Simulation summary

## C₂H₆BaN₈O₄ (C2/c, no. 15), p-type conduction
r²SCAN + SOC results
remark: The holes are so heavy that they may hop rather than move in bands, which the calculation assumes
600 K Seebeck coefficient when doped to 1e+18 carriers per cubic centimeter: 776 μV K⁻¹
600 K Seebeck coefficient when doped to 1e+19 carriers per cubic centimeter: 577 μV K⁻¹
600 K Seebeck coefficient when doped to 1e+20 carriers per cubic centimeter: 379 μV K⁻¹
600 K Seebeck coefficient when doped to 1e+21 carriers per cubic centimeter: 182 μV K⁻¹

## GeSiS₃ (P2₁/c, no. 14), free carriers (electrons)
r²SCAN + SOC results
600 K Seebeck coefficient when doped to 1e+18 carriers per cubic centimeter: -526 μV K⁻¹
600 K Seebeck coefficient when doped to 1e+19 carriers per cubic centimeter: -330 μV K⁻¹
600 K Seebeck coefficient when doped to 1e+20 carriers per cubic centimeter: -153 μV K⁻¹